First-principles data

At the PBE level, hafnium manganese phosphide (HfMnP) in Pnma, orthorhombic shows a self-consistent anisotropy field in PBE of 0.70 T, a self-consistent magnetic hardness κ in PBE of 0.79, a self-consistent bound on the energy product in PBE of 55 kJ/m³ and a magnetisation μ0M in PBE of 0.53 T.